Simulation summary

HSE06+SOC predicts that SnIrS (P21/c) has an intrinsic conductivity normalised by the relaxation time τ at 600 K of 0.0054 ×10¹⁸ per Ω m s and an intrinsic conductivity normalised by the relaxation time τ at 900 K of 0.10 ×10¹⁸ per Ω m s.
r2SCAN+SOC predicts that RaSrMn2O6 (P63/mmc) has a m_orb(Mn) for M ∥ c of -0.010 μB.
r2SCAN gives ZnTiAs2O6 (Cm) a cell volume per atom of 14 Å³/atom.
r2SCAN gives SrLaCuO4 (I4mm) a bulk modulus of 147 GPa.